crystal & space group & case & functional & remark & result \\
\hline
amorphous W–Si alloy (79 at.% W and 21 at.% Si) & - & - & DFT-r2SCAN & a learned potential made the glass; some cells are partly ordered; this method failed its lab check & total thermal conductivity κ_tot at 100 K 1.94 W/(m K); total thermal conductivity κ_tot at 150 K 2.75 W/(m K); total thermal conductivity κ_tot at 200 K 3.52 W/(m K); total thermal conductivity κ_tot at 250 K 4.28 W/(m K); total thermal conductivity κ_tot at 400 K 6.57 W/(m K); total thermal conductivity κ_tot at 500 K 8.13 W/(m K) \\
AgNiSnS4 & Imma, No. 74 & - & DFT-r2SCAN & - & single-crystal elastic constant C44 35.9 GPa; single-crystal elastic constant C55 38.5 GPa; single-crystal elastic constant C66 6.1 GPa \\
Ga2AlAsSe3 & Cm, No. 8 & - & r2SCAN and r2SCAN+rVV10 & signs depend on the cell's orientation & Pockels coefficient r51 -0.85 pm/V; Pockels coefficient r21 0.80 pm/V; Pockels coefficient r13 -0.56 pm/V; Pockels coefficient r62 0.50 pm/V \\
Ir5Rh3 & P4/mmm, No. 123 & - & DFT-PBEsol & - & bulk modulus B 354 GPa \\
RbMgMnTe3 & P21/m & - & r2SCAN+rVV10 & - & formation energy relative to the convex hull 72 meV per atom; atomisation energy per atom 3.13 eV atom⁻¹; crystal density 4.49 g/cm^3; formation energy per atom including spin-orbit coupling -0.852 eV atom⁻¹ \\
Bi2MgTiO6 & R3, No. 146 & - & DFT-HSE06 & - & calculated smallest direct band-gap energy Eg,dir 4.07 eV \\
FrAuH3 & I4/mmm & - & r2SCAN + spin-orbit coupling & - & r2SCAN+SOC band gap 3.20 eV \\
Hf3S2Se2Te2 & C2 & - & HSE03 & - & calculated largest energy gap near the Fermi level 0.651 eV; calculated HOMO-LUMO gap 0.651 eV \\
CaCoB14 & Imma, No. 74 & - & DFT-r2SCAN & - & net magnetic moment μ 0.0 Bohr magnetons per atom \\
Ga2ThBr6 & Pnnm, No. 58 & - & r2SCAN+rVV10 & - & formation energy relative to the convex hull 98 meV per atom; atomisation energy per atom 3.65 eV atom⁻¹; crystal density 4.43 g/cm^3; formation energy per atom including spin-orbit coupling -1.277 eV atom⁻¹ \\
RbKSi6As6 & Cm & - & DD-r2SCANH with spin-orbit coupling & - & energy by which the lowest direct gap exceeds the band gap with the DD-r2SCANH functional 0.02 eV \\
beta-PbTeO3 & - & - & DFT-r2SCAN & signs depend on the cell's orientation & ionic Pockels tensor component r33^ion -4.47 pm/V; ionic Pockels tensor component r13^ion -1.44 pm/V; ionic Pockels tensor component r51^ion -0.08 pm/V; ionic Pockels tensor component r41^ion 0.06 pm/V \\
CaMgS2 & P4/mmm, No. 123 & - & r2SCAN shifted to the HSE06 gap & - & n(0) 2.23; high-frequency dielectric constant ε∞ 4.98; refractive index n (λ = 589 nm) 2.33; long-wavelength refractive-index anisotropy 0.002; Δn at 589 nm 0.005; Abbe number 18 \\
Y2CuZn & P4/mmm & - & DFT-r2SCAN & - & single-crystal elastic constant C11 111 GPa; single-crystal elastic constant C12 48.4 GPa; single-crystal elastic constant C13 51.3 GPa; single-crystal elastic constant C33 101 GPa; single-crystal elastic constant C44 39.9 GPa; single-crystal elastic constant C66 41.4 GPa \\
La4Ir2Se & R-3m, No. 166 & - & r2SCAN+rVV10 & - & bulk modulus B 45 GPa \\
Nb2Co3Ge & P6_3/mmc, No. 194 & - & DFT-PBEsol & - & crystal density 9.436 g/cm^3; avg. NN distance rNN 2.472 Å; unit-cell parameter a 4.840 Å; length of lattice vector c 7.552 Å; average distance from the Nb site to its 16 nearest neighbors 2.823 Å \\
BaZrAs2 & R3m, No. 160 & - & r2SCAN+rVV10 & - & wavelength of the dip in reflectivity 540 nm; reflectance R(λ_dip) 28 % \\
YCo2Ga3 & Cmcm & - & DFT-r2SCAN & - & ρλ product along the least favorable axis 24.4 ×10⁻¹⁶ Ω m² \\
CaNiAl4 & Cmcm & - & DFT-r2SCAN & - & real permittivity ε′ at 633 nm -5.7; ε2 at 633 nm 23 \\
CoAg2Al2 & R3m, No. 160 & ↑↓↑↓ spin stacking of (11-20) planes & DFT-r2SCAN & doubtful: it includes the strain energy of another functional's geometry & E − E(FM start) 112.7 meV per Co atom \\
a-As–S (32 at.% As and 68 at.% S) & - & - & DFT-HSE06 & a learned potential made the glass & calculated energy gap excluding band tails 2.708 eV \\
Ba2P2S6 & P21/c & Cl on S's site, site 4e at 0.14 0.21 0.96, in the growth that favours it most & r2SCAN+rVV10 with HSE06 band edges & - & E_f(q = +1, EF = E_VBM) -0.59 eV; E_f(q = 0, EF = E_VBM) 1.38 eV; E_f(q = -1, EF = E_VBM) 3.60 eV \\
AgBS2 & I-42d, No. 122 & (102) slab, terminated by S over Ag2B2S2 & DFT-r2SCAN & - & displacement of surface sulfur atoms away from the middle of the slab 0.26 Å \\
BaMgRh2N2 & P4/mmm, No. 123 & - & PBEsol+DMFT & - & maximum PM-phase persistent d-shell moment 0.075 μ_B; largest equal-time local magnetic moment of any d shell 1.213 μ_B; quasiparticle mass enhancement 1.099 \\